crystal  symmetry  theory  remark  result
Na8Mo2N4S3O  P1  PET-MAD-S 1.6 (machine-learned potential)  -  unit cell volume 343.0 Å³; number of atoms in the cell 18
willemite-II silicon nitride  -  LDA  -  unit cell volume 264.7 Å³; number of atoms in the cell 28
V3SiC2  P6_3/mmc  r2SCAN  -  unit cell volume 125.3 Å³; number of formula units Z 2
ZrVCSn  Pmm2  PET-MAD-S 1.6 (machine-learned potential)  -  unit cell volume 76.10 Å³; number of formula units Z 1
GdV  Pm-3m  r2SCAN  -  unit cell volume 47.46 Å³; number of formula units Z 1
Pd9AgAu2  P-3m1  PET-OMat-S (machine-learned potential)  -  unit cell volume 190.8 Å³; number of formula units Z 1
SrV3In5  P4/nmm  r2SCAN  -  unit cell volume 449.5 Å³; number of formula units Z 2
Mg7Sn  P-6m2  r2SCAN  -  unit cell volume 180.3 Å³; number of formula units Z 1; volume per atom 22.54 Å³
Sn2SSe  P4/mmm  optB88-vdW  -  unit cell volume 105.7 Å³; number of formula units Z 1
TiNb7N8  Cmmm  WC  -  unit cell volume 336.7 Å³; number of atoms in the cell 32; volume per atom 10.52 Å³
MgZn2Te3  P31m  PET-OMAD-S+D3(BJ) (machine-learned potential)  -  unit cell volume 343.3 Å³; number of formula units Z 2
Ni5Cu  P-6m2  r2SCAN  doubtful  unit cell volume (Z = 1) 64.27 Å³
ThMnCoSb2  I4/mmm  r2SCAN  -  unit cell volume (Z = 4) 422.6 Å³
LiNiCrF6  P4_2nm  r2SCAN  -  unit cell volume 190.4 Å³; number of atoms in the cell 18; volume per atom 10.58 Å³
LiY2PtO6  P2_1/c  r2SCAN  -  unit cell volume 225.8 Å³; number of atoms in the cell 20
Au2SbS2  C2/m  r²SCAN+rVV10  -  unit cell volume (Z = 4) 484.2 Å³
TaTiMn  Imma  PET-OMat-S (machine-learned potential)  -  unit cell volume (Z = 4) 180.0 Å³
ordered Cd0.8Zn0.2Se0.6S0.4  Cm  PET-OMAD-S (machine-learned potential)  -  unit cell volume 508.9 Å³; number of atoms in the cell 20; volume per atom 25.45 Å³
Sr2CdSnS4  Pm  r2SCAN  -  unit cell volume (Z = 1) 209.4 Å³
CrGe53  F-43m  r2SCAN  -  unit cell volume (Z = 4) 4942 Å³
HfWS2Se2  P-3m1  LDA  -  unit cell volume (Z = 1) 117.2 Å³
SrZn2InSi  C2  HSE06  -  unit cell volume (10 atoms) 216.8 Å³; volume per atom 21.68 Å³
copper  Im-3m  PBEsol  -  unit cell volume (2 atoms) 22.67 Å³; volume per atom 11.34 Å³
BiAs3Te6  P21/m  PBEsol  -  unit cell volume (20 atoms) 612.3 Å³